DFT results

monoclinic AlInSi2O6 (C2, monoclinic) | DFT (r2SCAN) | conventional cell volume: 694.4 Å³ | number of formula units Z: 4